Simulation summary

Compound; Symmetry; Theory; Result
C18H20N2O6S2; C2; r²SCAN+rVV10; "unit cell volume 902.4 Å³; number of formula units Z 2; volume per atom 9.400 Å³"
Sc2B2Bi; P-6m2; DFT (r2SCAN); volume of the unit cell (Z = 1) 77.90 Å³
FeLi2O3; C2/c; r²SCAN+U; "unit cell volume 199.7 Å³; number of formula units Z 4"
Mg3Na2K3H12; R-3m; DFT (r2SCAN); "cell volume V (hexagonal axes) 796.8 Å³; number of atoms in the cell 60"